Q: What does DFT-r2SCAN give for BaYMg6 in P-6m2?
A: The absorption of a small sphere in water (400 to 700 nm) is 25 μm²/μm³ and the absorption of a small sphere in water (700 to 1350 nm) is 4.8 μm²/μm³.

Q: What does r²SCAN+U+rVV10 give for Tl4MnI7 in P21/m?
A: The calculated band gap with spin-orbit coupling is 0.00 eV.

Task: estimate the r²SCAN+rVV10 result for CuSH in P21.
Answer: electron mass within layers 0.42 m_e, electron density of states mass 0.96 m_e, effective density of conduction states at 300 K 2.4e+19 per cm³, distance to the next conduction band 0.00 eV, hole mass 1.5 m_e and hole mass within layers 1.2 m_e

Task: estimate the DFT-r2SCAN result for CaPdPt2O6 in Cmmm.
Answer: energy above hull 0.0 meV/atom, cohesive energy 4.71 eV/atom, density 8.89 g/cm³ and formation energy with spin-orbit coupling -1.269 eV/atom

Task: estimate the DFT-r2SCAN result for Sc3As in I-4.
Answer: mean Bader charge (Sc) 0.77 e and mean Bader charge (As) -2.30 e

Task: estimate the HSE06 + SOC result for holes in Pb2O(SO4) in C2/m.
Answer: highest power factor over relaxation time (300 K) 13 ×10¹⁰ W/(m K² s), highest power factor over relaxation time (600 K) 25 ×10¹⁰ W/(m K² s) and highest power factor over relaxation time (900 K) 33 ×10¹⁰ W/(m K² s)

Task: estimate the r²SCAN+U shifted to the HSE06 gap result for K2UCl4F2 in P-1.
Answer: refractive index at long wavelengths 1.64, electronic permittivity 2.68, refractive index at 589 nm 1.66, birefringence at long wavelengths 0.081, birefringence at 589 nm 0.090 and Abbe number 45

Q: What does r²SCAN+rVV10 give for Bi4Po3S3 in R3m?
A: The electron effective mass is 0.24 m_e.

Task: estimate the DFT-r2SCAN result for Ba3Sc2MoO9 in P-3m1.
Answer: volume 14.0 Å³/atom

Q: What does DFT-r2SCAN give for Ta2Fe3Sn in P63/mmc?
A: The mean Bader basin volume (Ta) is 16.3 Å³, the mean Bader basin volume (Fe) is 12.9 Å³ and the mean Bader basin volume (Sn) is 18.2 Å³.

Task: estimate the DFT-PBEsol result for Nb2WCo4Ag in Pmmm.
Answer: density of states within about 0.2 eV of the Fermi level 0.910 states/eV per atom

Task: estimate the DFT-r2SCAN result for Sr5V3O12F in P63/m.
Answer: electronic permittivity 3.21, ionic permittivity 6.63, refractive index 1.79, birefringence 0.012, reflectance below the gap 0.080 and electronic polarisability 32.6 Å³ per formula unit
Experiment gives it a refractive index of 1.8576 (at 589 nm, middle principal value).

Task: estimate the DFT-r2SCAN result for Mg2UNb3N6 in C2/m.
Answer: magnetic moment 0.00 μB/atom

Task: estimate the DFT-r2SCAN result for La3Mg4In4 in Immm.
Answer: absorption of a small sphere in water (400 to 700 nm) 17 μm²/μm³ and absorption of a small sphere in water (700 to 1350 nm) 4.0 μm²/μm³

Task: estimate the BLYP result for SrLuAuSTe2 in Cmcm (remark: doubtful: it includes the strain energy of another functional's geometry).
Answer: formation energy -1.22 eV/atom

Task: estimate the DFT-r2SCAN result for PtTa on amorphous Al2O3 (remark: a learned potential made the glass).
Answer: work function of the parted electrode 4.354 eV and unrelaxed work of separation 2.452 J/m²

Q: What does DFT-r2SCAN give for Mg3Sc2UN6 in C2/m?
A: The electron effective mass is 4.70 m_e.

Task: estimate the DFT-HSE06 result for InPbTe2 in P4/mmm (remark: doubtful: it includes the strain energy of another functional's geometry).
Answer: formation energy -0.38 eV/atom

Task: estimate the DFT-r2SCAN result for SrVO3 on InGaP2(110).
Answer: interface energy 0.02 J/m²

Task: estimate the r²SCAN with HSE06 band edges result for hydrogen on the nitrogen site in β-silicon nitride (crystallographic site 2c: x/a = 1/3, y/b = 2/3, z/c = 0.25).
Answer: emission width at 300 K (electron capture at charge +2) 0.72 eV

Q: What does r²SCAN with HSE06 band edges give for N on P's site in skutterudite IrP3 in Im-3 (in the growth that favours it most)?
A: The formation energy with Fermi level in mid gap is 2.77 eV.

Q: What does DFT-r2SCAN give for ZnO in R3m?
A: The electronic permittivity is 4.42, the ionic permittivity is 4.74, the refractive index is 2.10, the birefringence is 0.009, the reflectance below the gap is 0.126 and the electronic polarisability is 3.00 Å³ per formula unit.
Measurements on ZnO (P63mc) find a refractive index of 2 (visible). Measurements on ZnO (wurtzite, P63mc) find an electronic permittivity of 3.75. Measurements on ZnO (zincite, P63mc) find a size of the birefringence of 0.016 (at 589 nm, uniaxial positive).

Task: estimate the DFT-r2SCAN result for Ti10Sn3Sb3 in P-62m (remark: metallic, and in good metals electrons carry most of the heat).
Answer: bulk over shear modulus 2.69, longitudinal sound speed 5.10 km/s, transverse sound speed 2.54 km/s, mean sound speed 2.85 km/s, Debye temperature 319 K and minimum lattice thermal conductivity 0.80 W/(m K)

Q: What does DFT-HSE06 give for thallium on the lead site in PbB4O7 (lead tetraborate) in Pmn21?
A: The transition level above valence band (+1/0) is 0.97 eV, the transition level below conduction band (+1/0) is 4.65 eV, the transition level above valence band (0/-1) is 1.57 eV and the transition level below conduction band (0/-1) is 4.06 eV.

Task: estimate the DFT-r2SCAN result for Ti3VSn2N2 in P3m1.
Answer: calculated band gap 0.00 eV

Task: estimate the r²SCAN+rVV10 with HSE06 band edges result for AlP (110) (F-43m)/CdTe (100) (F-43m), coincidence cell 2.
Answer: valence offset (film less substrate) -0.576 eV and conduction offset (film less substrate) 0.398 eV

Task: estimate the DFT-r2SCAN result for the V3Sn (310) surface in Pm-3n.
Answer: surface energy 2.01 J/m2

Task: estimate the DFT-r2SCAN result for the (10-11) surface of Co2Ir3 in R-3m (ending in Ir over Ir and Ir).
Answer: work function 5.10 eV

Q: What does r²SCAN + SOC give for Sr2CaSnTe4 in P2/m?
A: The valence spin splitting is 0.00 meV, the valence spin splitting coefficient α is 0.00 eV Å, the conduction spin splitting is 0.00 meV and the conduction spin splitting coefficient α is 0.00 eV Å.

Task: estimate the r²SCAN with HSE06 band edges result for a palladium-on-zinc antisite in Sr2ZnPdO5 in Cmc21 (equilibrated with the crystal's decomposition phases).
Answer: formation energy with Fermi level in mid gap 1.30 eV

Task: estimate the r²SCAN+U shifted to the HSE06 gap result for CsNaUCl6 in P-31c.
Answer: onset of direct absorption at 1 per μm 4.87 eV, calculated onset above band gap 1.53 eV, onset of direct absorption at 10 per μm 4.92 eV, direct absorption at 589 nm 0.00 per μm and efficiency of an ideal solar cell 0.5 μm thick by direct absorption 0.3 %

Task: estimate the DFT-r2SCAN result for Cu8ZnAl4 in Pmm2.
Answer: mean Bader basin volume (Cu) 15.0 Å³, mean Bader basin volume (Zn) 15.8 Å³ and mean Bader basin volume (Al) 8.2 Å³